First-principles data

r2SCAN meta-GGA predicts that Rh1 Zn1 Zr4 (P4/mmm) has a 11 component of the elastic stiffness tensor in Voigt notation of 187 GPa, a 12 component of the elastic stiffness tensor in Voigt notation of 96.1 GPa, a 13 component of the elastic stiffness tensor in Voigt notation of 94.2 GPa, a 33 component of the elastic stiffness tensor in Voigt notation of 154 GPa, a 44 component of the elastic stiffness tensor in Voigt notation of 66.5 GPa and a 66 component of the elastic stiffness tensor in Voigt notation of 43.5 GPa. r²SCAN+U predicts that MnVF4 (P21/c) has a 11 component of the elastic stiffness tensor in Voigt notation of 130 GPa, a 12 component of the elastic stiffness tensor in Voigt notation of 88.5 GPa, a 13 component of the elastic stiffness tensor in Voigt notation of 83.7 GPa, a 22 component of the elastic stiffness tensor in Voigt notation of 110 GPa, a 23 component of the elastic stiffness tensor in Voigt notation of 84.6 GPa and a 33 component of the elastic stiffness tensor in Voigt notation of 156 GPa.